crystal & space group & case & theory & remark & result \\
\hline
amorphous yttrium-oxygen (40 at.% Y and 60 at.% O) & - & point defect O$_\text{i}$, averaged over sites & r2SCAN & the same calculation in HSE06 failed its lab check; a learned potential made the glass & (0/1+) defect level above the top of the valence band 0.25 eV; (1−/0) defect level above the top of the valence band 1.03 eV; (2−/1−) defect level above the top of the valence band 0.57 eV; (2−/0) defect level above the top of the valence band 0.80 eV \\
amorphous tin-oxygen (33.3 at.% Sn and 66.7 at.% O) & - & point defect F$_\text{i}$, averaged over sites & HSE06 & this method failed its lab check; a learned potential made the glass & (1−/0) defect level above the top of the valence band 1.12 eV; (1−/0) defect level below the bottom of the conduction band 1.19 eV \\
diopside-type CaMgGe$_{2}$O$_{6}$ & - & point defect Ge$_\text{Mg}$ & HSE06 & further charges may be stable & (0/2+) defect level above the top of the valence band 3.75 eV; (0/2+) defect level below the bottom of the conduction band 1.42 eV \\
In4AsP3 & P-43m & interstitial H & r2SCAN+rVV10 with HSE06 band edges & further charges may be stable & (1−/1+) defect level above the top of the valence band 1.04 eV; (1−/1+) defect level below the bottom of the conduction band 0.10 eV \\